r2SCAN meta-GGA predicts that orthorhombic PdK2O2 in Immm has a maximum polar-mode LO frequency ωLO of 604 cm^-1. r2SCAN and HSE06 gives monoclinic Cu2VO7As in Cm a maximum polar-mode LO frequency ωLO of 1019 cm^-1. r2SCAN+U and HSE06 gives monoclinic FeCuLa2O6 in C2/m a maximum polar-mode LO frequency ωLO of 642 cm^-1. r2SCAN meta-GGA predicts that bixbyite-type Tm2S3 has a maximum polar-mode LO frequency ωLO of 340 cm^-1. r2SCAN meta-GGA predicts that alpha-SmB3O6 has a maximum polar-mode LO frequency ωLO of 1577 cm^-1. r2SCAN meta-GGA predicts that hexagonal GaScO3 in P6_3cm has a maximum polar-mode LO frequency ωLO of 734 cm^-1. r2SCAN meta-GGA gives MgZnF4 in Pnc2 a maximum polar-mode LO frequency ωLO of 580 cm^-1. r2SCAN and r2SCAN+rVV10 gives orthorhombic AgNa2Sb in Cmcm a maximum polar-mode LO frequency ωLO of 218 cm^-1.